r2SCAN run on zirconium vanadium ruthenium boride Zr2VRu5B2 in P4/mbm, tetragonal finished: small-sphere absorption in water over the 400–700 nm range = 7.2 μm²/μm³, small-sphere absorption in water over the 700–1350 nm range = 2.0 μm²/μm³
r2SCAN run on Ir5Al6 intermetallic in Immm, orthorhombic finished: small-sphere absorption in water over the 400–700 nm range = 17 μm²/μm³, small-sphere absorption in water over the 700–1350 nm range = 7.0 μm²/μm³
r2SCAN run on yttrium copper selenide Y5CuSe4 in C2/m, monoclinic finished: small-sphere absorption in water over the 400–700 nm range = 29 μm²/μm³, small-sphere absorption in water over the 700–1350 nm range = 10 μm²/μm³
r2SCAN run on CaNiIrP2 in I-4m2 finished: small-sphere absorption in water over the 400–700 nm range = 17 μm²/μm³, small-sphere absorption in water over the 700–1350 nm range = 7.1 μm²/μm³
r2SCAN run on BaPdIn5 intermetallic in P4/mmm, tetragonal finished: small-sphere absorption in water over the 400–700 nm range = 17 μm²/μm³, small-sphere absorption in water over the 700–1350 nm range = 3.0 μm²/μm³
r2SCAN run on strontium platinum aluminum oxide Sr2PtAlO6 in P-1, triclinic finished: small-sphere absorption in water over the 400–700 nm range = 3.1 μm²/μm³, small-sphere absorption in water over the 700–1350 nm range = 5.5 μm²/μm³
r2SCAN run on Ba2AuGa7 in P-4m2 finished: small-sphere absorption in water over the 400–700 nm range = 14 μm²/μm³, small-sphere absorption in water over the 700–1350 nm range = 5.7 μm²/μm³
r2SCAN run on NdPtSn in Pnma finished: small-sphere absorption in water over the 400–700 nm range = 17 μm²/μm³, small-sphere absorption in water over the 700–1350 nm range = 6.8 μm²/μm³